Computed values

formula, symmetry, functional, remark, result
Rh6NiPt, Cmmm, PET-OMat-S (machine-learned potential), -, volume of the unit cell (16 atoms) 222.4 Å³
TiIrO4, I-4m2, vdW-DF2, -, volume of the unit cell 155.2 Å³; number of atoms in the cell 12
Pb2SnSe3, Pmmm, PBE, -, volume of the unit cell 320.6 Å³; number of formula units Z 2
Ti6CN5, P2/m, CHGNet 0.3.0 (machine-learned potential), -, volume of the unit cell 116.2 Å³; number of formula units Z 1; volume per atom 9.682 Å³
ThPd5Cd2, P4/mmm, r²SCAN, -, volume of the unit cell 282.7 Å³; number of atoms in the cell 16
InB5N5Sb, P3m1, rVV10, -, volume of the unit cell 113.1 Å³; number of atoms in the cell 12
Al10Si2O19, Pm, r²SCAN, -, volume of the unit cell (Z = 1) 344.7 Å³; volume per atom 11.12 Å³
In2LuAlSe6, R3, MACE-MPA-0+D3(BJ) (machine-learned potential), -, volume of the unit cell (hexagonal axes) 723.7 Å³; number of formula units Z 3
Ba2Rh2Si3Ge3, C2, r²SCAN, -, volume of the unit cell 406.5 Å³; number of formula units Z 2
Pd2Ge, P4/nmm, r²SCAN, -, volume of the unit cell 92.85 Å³; number of atoms in the cell 6; volume per atom 15.47 Å³
AuCuSeS3, P2_1/m, HSE06, -, volume of the unit cell (12 atoms) 252.2 Å³
InNbO4, Cmcm, PBEsol, -, volume of the unit cell (24 atoms) 354.3 Å³
CdMnTe2, Pmm2, PBEsol, not the ground state, volume of the unit cell (Z = 3) 386.3 Å³; volume per atom 32.19 Å³
Bi3Sb5, R3m, PBEsol, -, "volume of the unit cell (hexagonal axes, Z = 3) 765.0 Å³; volume per atom 31.87 Å³"
Ta2C, P6_3mc, r²SCAN, -, volume of the unit cell (12 atoms) 166.1 Å³
ordered Ba0.5Sr0.5Hf0.5Zr0.5O3, I-4, MACE-MPA-0 (machine-learned potential), -, volume of the unit cell (20 atoms) 293.3 Å³
Li2MgHg, F-43m, r²SCAN, -, volume of the unit cell (16 atoms) 292.0 Å³; volume per atom 18.25 Å³
Cs2TeO4, Pnma, r²SCAN, -, volume of the unit cell (Z = 4) 668.9 Å³
NbSn2, I4/mcm, HSE06, -, volume of the unit cell 266.1 Å³; number of formula units Z 4
ScAuCd, P4/mmm, PET-OMat-S (machine-learned potential), -, volume of the unit cell (Z = 2) 120.7 Å³
RhCo5Ni4, P3m1, MACE-MPA-0 (machine-learned potential), -, volume of the unit cell 113.7 Å³; number of formula units Z 1; volume per atom 11.37 Å³
Sc2AsSe, Pmmn, LDA, -, volume of the unit cell 153.2 Å³; number of atoms in the cell 8
Sr3Cu2Sc2O5S2, I4/mmm, r²SCAN+D3, -, volume of the unit cell 422.2 Å³; number of atoms in the cell 28; volume per atom 15.08 Å³
zinc-blende CdSe, -, PBE+D3, -, volume of the unit cell (8 atoms) 226.8 Å³
ordered KSnSe2.5S0.5, P1, LDA, -, volume of the unit cell (10 atoms) 287.8 Å³; volume per atom 28.78 Å³
Ge3Se, Cmcm, PBEsol, -, volume of the unit cell (16 atoms) 318.1 Å³; volume per atom 19.88 Å³
HgIn2Se4, P-42m, r²SCAN, -, volume of the unit cell 205.7 Å³; number of formula units Z 1; volume per atom 29.38 Å³
V4O3F9, P1, r²SCAN+U, -, volume of the unit cell 401.0 Å³; number of formula units Z 2
LiPt2Cd, P4/mmm, r²SCAN, -, volume of the unit cell (4 atoms) 59.52 Å³
ordered CdS0.25Se0.25Te0.5, C2/m, PET-OMat-S (machine-learned potential), -, volume of the unit cell 408.5 Å³; number of atoms in the cell 16
Li3Ge, Immm, PBEsol, doubtful, volume of the unit cell (Z = 2) 119.3 Å³
Ga5C4, P2_1/c, r²SCAN, -, volume of the unit cell (Z = 8) 1128 Å³; volume per atom 15.66 Å³